{"compound": "Nb2V3Al intermetallic", "space_group": "R-3m", "method": "DFT-r2SCAN", "unit cell volume (hexagonal axes) [Å³]": 274.0, "number of formula units Z": 3}
{"compound": "ordered ZnSe0.5S0.5", "space_group": "I-42d", "method": "DFT-HSE06", "unit cell volume (16 atoms) [Å³]": 343.8, "volume per atom [Å³]": 21.49}
{"compound": "chromium arsenide (CrAs2)", "space_group": "P-6m2", "method": "DFT-r2SCAN", "unit cell volume (3 atoms) [Å³]": 51.41}
{"compound": "MgInSiN3", "space_group": "Cc", "method": "DFT-HSE06", "unit cell volume [Å³]": 287.8, "number of atoms in the cell": 24}
{"compound": "VWS3Se", "space_group": "P3m1", "method": "rVV10", "unit cell volume (Z = 2) [Å³]": 226.8}
{"compound": "La2Ti2SiO9", "space_group": "C2/m", "method": "DFT-r2SCAN", "unit cell volume [Å³]": 698.9, "number of formula units Z": 4, "volume per atom [Å³]": 12.48}
{"compound": "zincblende GaN", "method": "PET-MAD-S 1.6 (machine-learned potential)", "unit cell volume (Z = 4) [Å³]": 90.98}
{"compound": "barium gallium silicide (Ba2GaSi3)", "space_group": "Pmm2", "method": "PET-OMAD-S (machine-learned potential)", "unit cell volume (Z = 1) [Å³]": 150.6}